CuTi4N3 (P63/mmc)
functional: r2SCAN
unit cell volume (16 atoms): 175.2 Å³
volume per atom: 10.95 Å³

Ti3MoAs2 (P21/m)
functional: r2SCAN
unit cell volume (12 atoms): 189.2 Å³

cubic magnesium fluorozirconate
functional: r2SCAN
unit cell volume: 508.1 Å³
number of formula units Z: 4

cubic NbCsS3 (Pm-3m)
functional: r2SCAN
unit cell volume: 119.7 Å³
number of formula units Z: 1

rhombohedral IrCsS2 (R-3m)
functional: SOGGA
unit cell volume (hexagonal axes): 256.3 Å³
number of formula units Z: 3

rhombohedral Co3Nb (R-3m)
functional: SevenNet-l3i5 (machine-learned potential)
unit cell volume (hexagonal axes, Z = 9): 435.7 Å³
volume per atom: 12.10 Å³

trigonal In3As2Sb (P-3m1)
functional: PET-OMat-S (machine-learned potential)
unit cell volume: 152.7 Å³
number of atoms in the cell: 6

tetragonal PdRu9Fe2 (P4/mmm)
functional: r2SCAN
remark: doubtful
unit cell volume (12 atoms): 161.7 Å³